Calculated properties

V₂RhPt (space group P4/mmm) was studied in DFT-r2SCAN, where its hull distance equals 16 meV per atom, its E_coh equals 5.66 eV per atom, its total DOS at the Fermi energy equals 0.76 per eV per atom, its γ_band equals 7.20 mJ/(mol K²), its D_calc equals 12.01 g/cm³ and its energy of formation including the spin-orbit interaction equals -0.545 eV per atom.